First-principles data

| Formula | Space group | Method | Result |
|---|---|---|---|
| TaRuAl | P-62m | r²SCAN | unit cell volume (9 atoms) 139.6 Å³ |
| Zr$_{8}$CoNi$_{3}$Pd$_{4}$Sn$_{8}$ | I-4m2 | r²SCAN | unit cell volume 973.4 Å³; number of formula units Z 2 |
| CaY$_{3}$H$_{4}$ | R-3m | GGA-PBE | unit cell volume (hexagonal axes, 24 atoms) 438.7 Å³ |
| CsRbF2 | P4/mmm | GGA-PBEsol | unit cell volume 97.83 Å³; number of formula units Z 1 |
| Ti$_{2}$Be$_{2}$InC$_{2}$ | R-3m | r²SCAN | unit cell volume (hexagonal axes, 21 atoms) 241.1 Å³; volume per atom 11.48 Å³ |
| Fe$_{8}$Ga | R-3 | r²SCAN | unit cell volume (hexagonal axes, Z = 3) 321.6 Å³ |
| VW$_{2}$Si$_{3}$C$_{6}$ | P3m1 | GGA-PBEsol | unit cell volume (12 atoms) 135.0 Å³; volume per atom 11.25 Å³ |
| galenobismutite (PbBi$_{2}$S$_{4}$) | - | HSEsol | unit cell volume (28 atoms) 683.5 Å³; volume per atom 24.41 Å³ |